HgAl2S4 (space group I-4) by r2SCAN, of the electrons alone -> refractive index anisotropy (Δn) 0.083, real part of the refractive index 2.307
PbLaAgCl₆ (space group P3) by r2SCAN, of the electrons alone -> refractive index anisotropy (Δn) 0.014, real part of the refractive index 2.093
Rb₃V₅O₁₄ (space group P31m) by r2SCAN, of the electrons alone -> refractive index anisotropy (Δn) 0.499, real part of the refractive index 2.042
HfClF₃ (space group P1̄) by r2SCAN, of the electrons alone, at long wavelengths -> refractive index anisotropy (Δn) 0.137, real part of the refractive index 1.624